compound & space group & method & result \\
\hline
C16H14K2N6O5 & C2, no. 5 & r2SCAN+rVV10 & formation energy relative to the convex hull 212 meV/atom; E_coh 5.02 eV atom⁻¹; D_calc 1.68 g cm⁻³ \\
NaICl3 & C2/m, no. 12 & r2SCAN+rVV10 & formation energy relative to the convex hull 36 meV/atom; E_coh 2.32 eV atom⁻¹; D_calc 3.24 g cm⁻³; E_form (SOC) -1.018 eV atom⁻¹ \\
TlCuSbBr6 & C2, no. 5 & r2SCAN+U+rVV10 & formation energy relative to the convex hull 60 meV/atom; D_calc 4.90 g cm⁻³; E_form (SOC) -0.586 eV atom⁻¹ \\
rubidium gadolinium iodide Rb3GdI6 & C2, no. 5 & r2SCAN+rVV10 & formation energy relative to the convex hull 56 meV/atom; E_coh 3.19 eV atom⁻¹; D_calc 3.80 g cm⁻³; E_form (SOC) -1.623 eV atom⁻¹ \\
lanthanum zirconium fluoride LaZr2F11 & Ibam, no. 72 & r²SCAN & formation energy relative to the convex hull 11 meV/atom; E_coh 5.95 eV atom⁻¹; D_calc 3.99 g cm⁻³ \\
cobalt manganese chromium oxide CoMnCrO4 & P4122, no. 91 & r2SCAN+U & formation energy relative to the convex hull 73 meV/atom; D_calc 5.30 g cm⁻³ \\
plutonium vanadium fluoride PuVF6 & P-1, no. 2 & r2SCAN+U & formation energy relative to the convex hull 68 meV/atom; D_calc 6.16 g cm⁻³; E_form (SOC) -3.614 eV atom⁻¹ \\
K3EuGe3O8(OH)2 & Pnma, no. 62 & r²SCAN & formation energy relative to the convex hull 0.0 meV/atom; E_coh 4.60 eV atom⁻¹; D_calc 3.77 g cm⁻³ \\
CrTeCl & P3m1 & r2SCAN+rVV10 & formation energy relative to the convex hull 14 meV/atom; E_coh 3.47 eV atom⁻¹; D_calc 4.87 g cm⁻³; E_form (SOC) -0.943 eV atom⁻¹ \\
indium chromium titanium fluoride In2CrTiF8 & P-1, no. 2 & r2SCAN+U+rVV10 & formation energy relative to the convex hull 0.0 meV/atom; D_calc 4.66 g cm⁻³ \\
francium rubidium tantalum telluride FrRb2TaTe4 & I-42m, no. 121 & r2SCAN+rVV10 & formation energy relative to the convex hull 28 meV/atom; D_calc 5.10 g cm⁻³; E_form (SOC) -0.930 eV atom⁻¹ \\
La4IrGe & C2/c & r²SCAN & formation energy relative to the convex hull 95 meV/atom; E_coh 5.11 eV atom⁻¹; D_calc 7.58 g cm⁻³; E_form (SOC) -0.651 eV atom⁻¹ \\